| Formula | Symmetry | Functional | Formation energy from the elements [eV/atom] |
|---|---|---|---|
| AlTa$_{2}$C MAX phase | P6$_{3}$/mmc | r2SCAN | -0.6 |